First-principles data

| Crystal | Symmetry | Theory | Result |
|---|---|---|---|
| C11H13FN2O5 | P-1 | r²SCAN+rVV10 | convex hull distance ΔE_hull 272 meV atom⁻¹; cohesive energy of the solid 4.78 eV atom⁻¹; volumetric mass density 1.65 g cm⁻³ |
| FrMgFeF6 | Imma | r²SCAN+U | convex hull distance ΔE_hull 0.0 meV atom⁻¹; volumetric mass density 4.93 g cm⁻³; formation enthalpy with spin-orbit coupling -3.186 eV atom⁻¹ |
| Rb₃La₂YSe₆ | C2/m | r²SCAN+rVV10 | convex hull distance ΔE_hull 6 meV atom⁻¹; cohesive energy of the solid 4.69 eV atom⁻¹; volumetric mass density 4.67 g cm⁻³ |
| CaFeZn2H8 | P-3 | DFT-r2SCAN | convex hull distance ΔE_hull 42 meV atom⁻¹; cohesive energy of the solid 2.55 eV atom⁻¹; volumetric mass density 3.92 g cm⁻³ |